Computed values

[r2SCAN+rVV10] cubic Lu2MgSe4 [No. 227]: electric field gradient (EFG) Vzz at lutetium nuclei = 1.60 ×10²¹ V/m², ηQ(Lu) = 0.00, unsigned quadrupole coupling constant (QCC) of Lu = 135 MHz, maximum lutetium nuclear quadrupole resonance (NQR) frequency = 28.9 MHz, electric field gradient (EFG) Vzz at magnesium nuclei = 0.00 ×10²¹ V/m², electric field gradient (EFG) Vzz at selenium nuclei = 5.81 ×10²¹ V/m²
[r2SCAN+U] rhombohedral CrSb3(PO4)6 [No. 146]: rigidity modulus = 51.4 GPa, elastic modulus = 125 GPa, Poisson's ratio = 0.21, calculated density = 3.71 g/cm3, bulk modulus = 72.3 GPa, universal anisotropy factor AU = 0.53
[r2SCAN+rVV10] La8PTe4S3 [R-3m]: ρλ along the worst axis = 83.3 ×10⁻¹⁶ Ω m²
[r²SCAN] barylite-1O (BaBe2Si2O7): position of the strongest Raman peak = 960 cm^-1, percentage of the total Raman spectral area in the strongest line = 14, Raman scattering efficiency of the most intense mode = 10 ×10⁻⁹ per cm per sr, total Raman efficiency S_tot = 74 ×10⁻⁹ per cm per sr, average ion-clamped dielectric constant = 2.90
[a dielectric-dependent hybrid + SOC] β-Al1.25In0.25Ga0.5O3/β-AlGaO3 heterostructure, strained to β-Ga2O3 (001): conduction band lineup (β-AlGaO3 measured from β-Al1.25In0.25Ga0.5O3) = 0.226 eV, calculated band gap Eg of β-Al1.25In0.25Ga0.5O3 = 5.92 eV, calculated band gap Eg of β-AlGaO3 = 6.04 eV
[HSE] cubic ScF3 [No. 221]: calculated bandgap = 8.78 eV
[r2SCAN+rVV10] RbAlF4 [P4/mbm]: magnetization M = 0.00 μB/atom
[r2SCAN+U+rVV10] triclinic NiSb2F12 [No. 2]: K/G = 1.41, speed of sound (longitudinal) = 3.56 km/s, transverse sound velocity = 2.15 km/s, average sound velocity = 2.37 km/s, TD = 304 K, κ_min = 0.81 W/m-K
[r²SCAN] tetragonal TiZnBi [No. 139]: formation enthalpy = -0.21 eV per atom
[r2SCAN+U] K2CoCl2F4 [C2/m]: electron eff. mass (10° off the (100) normal) = 2.0 mₑ, electron mass parallel to the b-axis = 8.7 mₑ, electron effective mass at 10° from the c axis = 11 mₑ
[PET-OMat-S (machine-learned potential)] tetragonal W3Ru4Ti [No. 139], lattice fixed to that of Nb3Ru4Ti: C44 = 99.01 GPa, polycrystalline Poisson's ratio ν (Hill average) = 0.357, vL (polycrystal) = 4.773 km/s, vt (polycrystal) = 2.252 km/s, θD from elastic constants = 300.9 K
[HSE] PrCuSn [P63/mmc], holes: Seebeck coefficient at 600 K and a carrier concentration of 1e+18 cm⁻³ = -15 μV/K, Seebeck coefficient at 600 K and a carrier concentration of 1e+19 cm⁻³ = -15 μV/K, Seebeck coefficient at 600 K and a carrier concentration of 1e+20 cm⁻³ = -14 μV/K, Seebeck coefficient at 600 K and a carrier concentration of 1e+21 cm⁻³ = -10 μV/K
[r²SCAN] rhombohedral Zn3TeO6 [No. 146]: Kurtz–Perry effective second-harmonic generation coefficient dKP = 1.70 pm/V, maximum SHG coefficient d for parallel pump and harmonic polarizations = 2.40 pm/V, Miller's delta = 0.050 pm/V
[r²SCAN] Mg2Pt9Ge [P4/mmm]: stiffness matrix element C11 = 288 GPa, stiffness matrix element C12 = 184 GPa, stiffness matrix element C13 = 173 GPa, stiffness matrix element C33 = 293 GPa, stiffness matrix element C44 = 92.7 GPa, stiffness matrix element C66 = 108 GPa
[r²SCAN] γ-UO3 [No. 141]: calculated density = 7.90 g/cm3, formation energy ΔEcp relative to the most competing phases = 30 meV/atom, cohesive energy of the solid = 6.70 eV per atom; vs experiment: UO3 (α): density = 7.44 g/cm³
[r²SCAN] hexagonal Pd6Sn2Te [No. 189]: 5s-projected electron count per Te site in the occupied bands = 1.8, Te 5s-band center vs. EF (occupied states) = -12.66 eV, 5p-projected electron count per Te site in the occupied bands = 4.0, Te 5p-band center vs. EF (occupied states) = -5.31 eV